First-principles data

F<sub>6</sub>RhSb (space group No. 148) by HSE06+BSE => first bright exciton energy E<sub>X</sub> 3.082 eV
C<sub>2</sub>O<sub>4</sub>Pt (space group No. 14) by G0W0+BSE => first bright exciton energy E<sub>X</sub> 3.532 eV, strong-absorption edge at α = 10 × 10⁴ cm⁻¹ 3.333 eV, power reflection coefficient at 589 nm 12.35 %, n(589 nm) 2.084